Co4Ti3Mg (space group R-3m, rhombohedral) was studied in r2SCAN meta-GGA, where its stiffness matrix element C11 equals 271 GPa, its stiffness matrix element C12 equals 85.1 GPa, its stiffness matrix element C13 equals 82.1 GPa, its stiffness matrix element C33 equals 265 GPa, its stiffness matrix element C44 equals 88.9 GPa and its stiffness matrix element C14 equals -3.0 GPa. PtBaF (space group R-3m, rhombohedral) was studied in r2SCAN meta-GGA, where its CBM effective mass equals 0.38 mₑ. Within r²SCAN with HSE06 band edges, a PtGe/GaSb (100) stack (remark: this method failed a lab check: a barrier's change between two contacts on one III–V crystal; this method failed a lab check: a barrier's change between two nitrides or other such compounds on Si or Ge) is found to have a φBn of 0.46 eV and a φBp of 0.08 eV. Al2ScGe (space group P4/mmm, tetragonal) was studied in r2SCAN meta-GGA, where its per-atom electron population of the occupied Sc(3d) states equals 2.2, its occupied Sc 3d band center relative to the Fermi level equals -2.47 eV, its per-atom electron population of the occupied Al(3p) states equals 2.1, its occupied Al 3p band center relative to the Fermi level equals -4.07 eV, its per-atom electron population of the occupied Ge(4s) states equals 1.4 and its occupied Ge 4s band center relative to the Fermi level equals -8.58 eV.